Computed values

* tetragonal CsRbH2Cl4 (I422, no. 97): r2SCAN+rVV10 distance to the next valence band 0.00 eV
* orthorhombic palladium disulfide: HSE06 calculated least direct gap 1.74 eV
* orthorhombic Zr2Ti (Cmcm, no. 63): r2SCAN log moment slope with log volume 20.1, hydrostatic bulk modulus 90.8 GPa
* BaTeS3 (Pnma): r2SCAN+rVV10 rms displacement at 298 K (Ba, a) 0.129 Å, rms displacement at 298 K (Ba, b) 0.140 Å, rms displacement at 298 K (Ba, c) 0.123 Å, rms displacement at 298 K (Te, a) 0.102 Å, rms displacement at 298 K (Te, b) 0.106 Å, rms displacement at 298 K (Te, c) 0.115 Å
* hexagonal CaGdAgF6 (P-6, no. 174): r2SCAN distance to the next valence band of its spin 0.00 eV
* monoclinic Ca4Pt2In5 (P2/m, no. 10): r2SCAN nearest neighbours (Pt–In) 2.81 Å, nearest neighbours (Ca–Pt) 2.90 Å, nearest neighbours (In–In) 2.97 Å
* orthorhombic MnTi2O5 (Cmcm, no. 63): r2SCAN+U net moment 0.0 μB per atom
* trigonal Cu2GaCrO4 (P-3m1, no. 164), at 600 kelvin: r2SCAN+U frequency below which heat is carried in 100 nm grains (50%) 135 cm-1, frequency below which heat is carried in 100 nm grains (90%) 309 cm-1
* orthorhombic C2H14N6O6P2Zn (Fdd2, no. 43): r2SCAN+rVV10 electrons per atom (filled shells, O 2p) 5.1, band centre from the valence band top (filled shells, O 2p) -2.66 eV, electrons per atom (filled shells, N 2p) 4.2, band centre from the valence band top (filled shells, N 2p) -4.76 eV, electrons per atom (filled shells, H 1s) 0.6, band centre from the valence band top (filled shells, H 1s) -6.62 eV
* HoMnO3 (Pnma): r2SCAN+U Curie temperature without 4f moments 93 K, mean field temperature without 4f moments 148 K, Curie Weiss temperature without 4f moments 148 K, magnon bandwidth 40 meV, spin wave stiffness 33 meV Å², exchange stiffness 0.96 pJ/m
* CdAlB4 (Immm), on the lattice of MgAlB4: PBEsol+D3 density of states within about 0.2 eV of the Fermi level 0.130 states/eV per atom
* monoclinic strontium yttrium niobate (Sr2YNbO6) (P21/c, no. 14), pressurized to 8 GPa: r2SCAN (remark: doubtful) hole mass (harmonic mean over directions) 3.048 m_e
* monoclinic copper(II) hydrogen selenite (Cu(HSeO3)2) (P21/c, no. 14): r2SCAN+rVV10 highest phonon frequency 3096 cm-1, highest longitudinal phonon frequency at gamma 3096 cm-1, mean phonon frequency 590 cm-1, Debye temperature of the mean phonon frequency 1132 K, widest phonon gap 1713 cm-1, zero point energy 109.8 meV/atom
* Cu4As (I4/m), +2.4% uniaxial strain along [110]: r2SCAN (remark: without LO-TO splitting) top optical phonon 205 cm⁻¹
* RbK2CuF8 (P2/m): r2SCAN net moment 0.0 μB per atom
* tetragonal Pd5InAl4 (P4/mmm, no. 123): r2SCAN permittivity at 633 nm (ε1) -5.4, permittivity at 633 nm (ε2) 2.2
* La4As2O4S5 (P1), electrons: r2SCAN+SOC Seebeck coefficient at 600 K (doping 1e+18 per cm³) -723 μV/K, Seebeck coefficient at 600 K (doping 1e+19 per cm³) -524 μV/K, Seebeck coefficient at 600 K (doping 1e+20 per cm³) -326 μV/K, Seebeck coefficient at 600 K (doping 1e+21 per cm³) -128 μV/K
* cubic CaIrAs (P213, no. 198): r2SCAN states at the Fermi level per eV per atom of its element (Ca 3d) 0.12, states at the Fermi level per eV per atom of its element (Ir 5d) 0.23, states at the Fermi level per eV per atom of its element (As 4s) 0.011, states at the Fermi level per eV per atom of its element (As 4p) 0.17
* A15 Ti3Pd: r2SCAN permittivity at 633 nm (ε1) -11, permittivity at 633 nm (ε2) 23
* β-Nb2C (P-31m), neutral Nb vacancy, Nb-rich: r2SCAN unrelaxed formation energy 5.21 eV, change of net moment 0.0 μB
* CuP2 (P21/c): r2SCAN mean on site force constant (Cu) 88 N/m, mean on site force constant (P) 216 N/m
* Al0.125Ga0.875As0.1875Sb0.8125/InAs on InAs(110): HSE06+SOC electron barrier from the first layer into the second -0.748 eV, hole barrier from the first layer into the second 0.494 eV, calculated first layer's gap 0.554 eV, calculated second layer's gap 0.300 eV
* Ba4Si2Te5Se3 (P1): r2SCAN and r2SCAN+rVV10 (remark: signs depend on the cell's orientation) ions' part of the Pockels coefficient (r53) -0.26 pm/V, ions' part of the Pockels coefficient (r22) -0.13 pm/V, ions' part of the Pockels coefficient (r31) -0.06 pm/V, ions' part of the Pockels coefficient (r43) -0.15 pm/V, ions' part of the Pockels coefficient (r21) 0.73 pm/V, ions' part of the Pockels coefficient (r61) -0.08 pm/V
* tetragonal LaCeSi (I4/mmm, no. 139): r2SCAN mean interband ε2 from 800 to 2500 nm 34
* trigonal TlGaPaCl6 (P-31c, no. 163): r2SCAN+rVV10 field gradient Vzz (Tl) 3.91 ×10²¹ V/m², field gradient's asymmetry (Tl) 0.00, field gradient Vzz (Ga) 0.74 ×10²¹ V/m², field gradient's asymmetry (Ga) 0.00, quadrupole coupling size (Ga) 3.06 MHz, highest NQR line (Ga) 1.53 MHz
* Ni2Si (P-62m), (30-32) surface, no spin: r2SCAN surface energy 2.1 J/m²
* trigonal ZnGeSb (P-3m1, no. 164): HSE06 energy of formation 0.1 eV per atom
* (110)-oriented tetragonal Sc3AuGa2 surface (P4/mmm, no. 123), film thickness 4.8 Å: LDA (remark: doubtful: it includes the strain energy of another functional's geometry) surface energy 1.4 J/m²
* tetragonal CrHfTaO6 (P42nm, no. 102): r2SCAN+U largest spin moment within a sphere 2.46 μB, best other order less best altermagnet -0.9 meV per magnetic atom
* tetragonal BaMgAgBi2 (I-4m2, no. 119): r2SCAN+rVV10 shear modulus 12.8 GPa, Young's modulus 34.8 GPa, Poisson ratio 0.36, density 7.56 g/cm³, hydrostatic bulk modulus 42.6 GPa, universal anisotropy index 0.24
* orthorhombic CuAlSeS (I212121, no. 24): r2SCAN+rVV10 density 4.25 g/cm³, energy above competing phases 9 meV/atom, cohesive energy 4.25 eV/atom
* monoclinic aluminium oxide (Al2O3) (C2/m, no. 12), conduction-band electrons: HSE06+SOC highest power factor over relaxation time (300 K) 2.6 ×10¹⁰ W/(m K² s), highest power factor over relaxation time (600 K) 7.1 ×10¹⁰ W/(m K² s), highest power factor over relaxation time (900 K) 12 ×10¹⁰ W/(m K² s)